| Compound | Space group | Method | ΔHf [eV/atom] |
|---|---|---|---|
| Na2GeO2Te | P21 | r²SCAN | -1.47 |